[r2SCAN+U] K4CaPu3O12 [Im-3m, #229]: 3p orbital population per K atom (occupied states) = 6.0, K 3p-band center vs. VBM (occupied states) = -12.52 eV, 6d orbital population per Pu atom (occupied states) = 1.6, Pu 6d-band center vs. VBM (occupied states) = -3.74 eV, 5f orbital population per Pu atom (occupied states) = 4.7, Pu 5f-band center vs. VBM (occupied states) = -2.22 eV
[r²SCAN] Sr2NiPt3Ge4 [P-4m2, #115]: 3d orbital population per Ni atom (occupied states) = 8.9, mean energy of the filled nickel 3d states measured from the Fermi level = -1.71 eV, 5d orbital population per Pt atom (occupied states) = 9.0, mean energy of the filled platinum 5d states measured from the Fermi level = -3.85 eV, 4s orbital population per Ge atom (occupied states) = 1.5, mean energy of the filled germanium 4s states measured from the Fermi level = -8.97 eV
[r2SCAN+rVV10] HoTe2O5Cl [P-1]: 5d orbital population per Ho atom (occupied states) = 1.1, Ho 5d-band center vs. VBM (occupied states) = -3.59 eV, 5s orbital population per Te atom (occupied states) = 1.4, Te 5s-band center vs. VBM (occupied states) = -8.46 eV, 5p orbital population per Te atom (occupied states) = 1.9, Te 5p-band center vs. VBM (occupied states) = -4.58 eV
[r²SCAN] Li3CuF6 [Pna21, #33]: 3d orbital population per Cu atom (occupied states) = 8.7, Cu 3d-band center vs. VBM (occupied states) = -3.10 eV, 2p orbital population per F atom (occupied states) = 5.7, F 2p-band center vs. VBM (occupied states) = -1.90 eV
[r2SCAN+rVV10] RbTlHgTe2 [P2/c, #13]: 4p orbital population per Rb atom (occupied states) = 6.0, Rb 4p-band center vs. VBM (occupied states) = -11.56 eV, 6s orbital population per Tl atom (occupied states) = 1.9, Tl 6s-band center vs. VBM (occupied states) = -5.11 eV, 6p orbital population per Tl atom (occupied states) = 1.4, 5d orbital population per Hg atom (occupied states) = 9.9
[r2SCAN+rVV10] KCeZnTe3 [Cmcm, #63]: 3p orbital population per K atom (occupied states) = 6.0, K 3p-band center vs. VBM (occupied states) = -14.45 eV, 5d orbital population per Ce atom (occupied states) = 1.9, 4f orbital population per Ce atom (occupied states) = 1.3, Ce 4f-band center vs. VBM (occupied states) = -0.19 eV, 3d orbital population per Zn atom (occupied states) = 10
[r²SCAN] Co12P7 [P-6, #174]: 3d orbital population per Co atom (occupied states) = 8.0, mean energy of the filled cobalt 3d states measured from the Fermi level = -2.30 eV, 3p orbital population per P atom (occupied states) = 3.7, mean energy of the filled phosphorus 3p states measured from the Fermi level = -5.85 eV
[r2SCAN+U+rVV10] Cs2CrCl4 [I4/mmm, #139]: 5p orbital population per Cs atom (occupied states) = 6.0, mean energy of the filled cesium 5p states measured from the Fermi level = -9.20 eV, 3d orbital population per Cr atom (occupied states) = 4.6, mean energy of the filled chromium 3d states measured from the Fermi level = -2.91 eV, 3p orbital population per Cl atom (occupied states) = 5.7, mean energy of the filled chlorine 3p states measured from the Fermi level = -4.42 eV